We ran HSE06 hybrid DFT on Rb3BrClF (P21/m) and found that its calculated band gap is 5.90 eV.
We ran r2SCAN meta-GGA on CaPd4Si12 (Im-3) and found that its unscreened plasma energy of free electrons is 4.02 eV, its lowest plasmon is 17.33 eV, its plasmonic quality −ε1/ε2 at 633 nm is 0.00, its sunlight absorbed by an opaque piece is 35 %, its daylight through a 10 nm film is 22 % and its mean interband ε2 from 800 to 2500 nm is 54.